Ga2AlP2Bi (Imm2, #44) / DFT-HSE06 (remark: doubtful) / computed lowest direct bandgap: 0.804 eV
Pd20Sb7 (R-3, #148) / DFT-r2SCAN / electronic DOS at the Fermi energy: 0.34 per eV per atom
In0.8125Al0.125Ga0.0625As0.1875Sb0.8125/In0.625Al0.1875Ga0.1875Sb heterojunction on a (001) In0.625Al0.375Sb substrate / HSE06 with spin–orbit coupling / electron barrier from In0.8125Al0.125Ga0.0625As0.1875Sb0.8125 into In0.625Al0.1875Ga0.1875Sb: 0.238 eV / hole barrier from In0.8125Al0.125Ga0.0625As0.1875Sb0.8125 into In0.625Al0.1875Ga0.1875Sb: -0.0240 eV / computed band gap Eg of In0.8125Al0.125Ga0.0625As0.1875Sb0.8125: 0.202 eV / computed band gap Eg of In0.625Al0.1875Ga0.1875Sb: 0.416 eV
HoFe4B (P6/mmm, #191) / r2SCAN+rVV10 / volume: 12.8 Å³/atom
BiSnSbO6 (P312, #149), nitrogen incorporated on the oxygen sublattice / r2SCAN with HSE06 band edges / luminescence band width at 300 K for capture of an electron by the defect with charge 0: 0.61 eV
ordered MnI1.5Br0.5 (P3m1, #156) / r2SCAN with spin–orbit coupling / magnetocrystalline anisotropy energy per unit volume: -0.29 MJ/m³ / MAE: -0.17 meV per magnetic atom
HfCuIn2 (P4/mmm) / DFT-r2SCAN (remark: metallic, and in good metals electrons carry most of the heat) / B/G: 1.86 / longitudinal sound velocity: 4.20 km s⁻¹ / transverse wave speed cT: 2.35 km s⁻¹ / average sound velocity: 2.62 km s⁻¹ / T_Debye: 292 K / κph,min: 0.69 W m-1 K-1
RbLaPuBr6 (P-31c, #163) / r2SCAN+U / absolute local spin moment on Pu including SOC: 5.35 Bohr magnetons / net spin moment with SOC: 5.86 μB per formula unit
Sc2Ni4AlGe3 (P-4m2, #115) / DFT-r2SCAN / average net Bader charge per Sc atom: 1.63 e / average net Bader charge per Ni atom: -0.85 e / average net Bader charge per Al atom: 1.80 e / average net Bader charge per Ge atom: -0.55 e
RhAu3Zn7 (Cmcm) / DFT-r2SCAN / small-sphere absorption in water over the 400–700 nm range: 17 μm²/μm³ / small-sphere absorption in water over the 700–1350 nm range: 2.9 μm²/μm³
ScCo3 (P6_3/mmc, #194) / DFT-r2SCAN / enthalpy of formation: -0.19 eV atom⁻¹
Ag5Bi (Cmmm, #65) / DFT-r2SCAN / enthalpy of formation: 0.07 eV atom⁻¹
CrRh6Ga (P4/mmm, #123) / DFT-r2SCAN / average net Bader charge per Cr atom: 1.05 e / average net Bader charge per Rh atom: -0.28 e / average net Bader charge per Ga atom: 0.66 e
NdAgPb (P63mc), holes / DFT-HSE06 / maximum power factor per unit relaxation time (PF/τ) at 300 K: 0.29 ×10¹⁰ W/(m K² s) / maximum power factor per unit relaxation time (PF/τ) at 600 K: 2.0 ×10¹⁰ W/(m K² s) / maximum power factor per unit relaxation time (PF/τ) at 900 K: 5.1 ×10¹⁰ W/(m K² s)
BaSrPdO3 (Imm2, #44) / DFT-r2SCAN / zz component of the Ba electric-field-gradient tensor in its principal axis system: 3.02 ×10²¹ V/m² / electric field gradient asymmetry η at the barium nucleus: 0.23 / Ba NQCC (absolute value): 17.2 MHz / frequency of the uppermost Ba NQR line: 8.69 MHz / zz component of the Sr electric-field-gradient tensor in its principal axis system: 3.51 ×10²¹ V/m² / electric field gradient asymmetry η at the strontium nucleus: 0.73
Hf3Zn3N (Fd-3m), (311) surface / r2SCAN+rVV10 / E_surf: 2.33 J/m2